LaFe4P12 (Im-3) was studied in PET-OMAD-S (machine-learned potential), where its cell volume V equals 465.9 Å³ and its number of atoms in the cell equals 34.
Au₂PdCa (R3̄m) was studied in r²SCAN, where its cell volume V (hexagonal axes) equals 717.5 Å³ and its number of formula units Z equals 9.
holmium vanadate (I4₁/amd) was studied in r2SCAN, at 300 K with vibrations, where its cell volume V equals 316.3 Å³, its number of atoms in the cell equals 24 and its volume per atom equals 13.18 Å³.
Rh₂TlNa₃O₆ (C2/m) was studied in r²SCAN, where its cell volume V (Z = 2) equals 279.8 Å³ and its volume per atom equals 11.66 Å³.
Within r²SCAN, Sn8CSi (I-4) is found to have a cell volume V (Z = 2) of 577.2 Å³ and a volume per atom of 28.86 Å³.
RuPdZn2 (Fm-3m) was studied in SCAN, where its cell volume V equals 214.9 Å³ and its number of formula units Z equals 4.
Pd₂CaP₂ (I4/mmm) was studied in PET-OMat-S (machine-learned potential), where its cell volume V equals 169.8 Å³ and its number of atoms in the cell equals 10.
Within PET-OMAD-S (machine-learned potential), Cd2HgSe2Te (Cm) is found to have a cell volume V (Z = 4) of 726.2 Å³.
TaAsS (Immm) was studied in GGA-PBEsol, where its cell volume V equals 204.1 Å³ and its number of formula units Z equals 4.
Ga₂SeS (P6₃mc) was studied in PBE+D3(BJ), where its cell volume V equals 183.9 Å³ and its number of formula units Z equals 2.
AgNaCl₂ (P3̄m1) was studied in PET-OMAD-S (machine-learned potential), where its cell volume V (12 atoms) equals 252.8 Å³.
sodium bisulfide (R3m) was studied in PBE+D3(BJ), where its cell volume V (hexagonal axes) equals 146.9 Å³, its number of atoms in the cell equals 9 and its volume per atom equals 16.32 Å³.